Computed values

orthorhombic Cu5 In2 (#66); r2SCAN+rVV10; unit cell volume 399.7 Å³; number of formula units Z 4; volume per atom 14.28 Å³
tetragonal Mg4 O5 V1 (#87); r2SCAN+U; unit cell volume (20 atoms) 189.8 Å³